{"compound": "OI-HfO2", "system": "Al incorporated on the Hf sublattice (Al_Hf)", "method": "r2SCAN with HSE06 band edges", "no-phonon line energy for electron trapping by the defect in charge state 0 [eV]": 4.92, "lattice reorganization energy λ (e⁻ capture, initial q = 0) [eV]": 0.96, "mean energy of the phonons coupled to electron capture by a center of charge 0 [meV]": 58, "lower bound on the Huang–Rhys factor S for electron capture in charge state 0": 16.4, "classical nonradiative multiphonon (NMP) barrier for electron capture in charge state 0 [eV]": 4.10, "peak emission energy Eem for electron capture at charge 0 (if radiative) [eV]": 3.97}